Simulation summary

LuCoPO [P4/nmm] | LDA (VWN) | M_tot: 0.30 μB per formula unit
monoclinic B4Be2Li3 [No. 12] | PBE | magnetic moment per formula unit: 0.00 μB
cubic AlAuY2 [No. 225] | r2SCAN | total spin moment: 0.00 μB per formula unit
tetragonal IrNaP [No. 129] | r2SCAN | magnetic moment: 0.00 μB/formula unit
orthorhombic Co2Fe2Ni3Pt [No. 69] | r2SCAN (remark: another spin order may be lower) | M_tot: 11.91 μB per formula unit
tetragonal Ag2CuKO4 [No. 123] | r2SCAN | net magnetic moment: 0.00 μB/formula unit
tetragonal Cl4Cs2I2Pa [No. 139] | r2SCAN+rVV10 | total spin moment: 1.00 μB/formula unit
LuSbO4 [P21/c] | HSE06 | net magnetic moment: 0.00 μB/formula unit
orthorhombic IrKO6Pb2 [No. 58] | r2SCAN | total magnetic moment: 0.00 μB/formula unit
tetragonal GeMo9 [No. 131] | r2SCAN | magnetic moment: 0.00 μB per formula unit
orthorhombic DyIn3Mg2 [No. 65] | PBEsol (remark: other calculations of this phase find no net moment) | net moment m per formula unit: 4.66 μ_B
cubic AgAlCr4Te8 [No. 216] | r2SCAN+rVV10 | net moment: 12.00 μB/formula unit